First-principles data

Calculations on Hg3S2 (C2) with HSE06+D3 yield a unit cell volume (30 atoms) of 720.6 Å³. Calculations on CaAgAs (F-43m) with r²SCAN-L yield a cell volume V of 280.6 Å³, a number of formula units Z of 4 and a volume per atom of 23.38 Å³.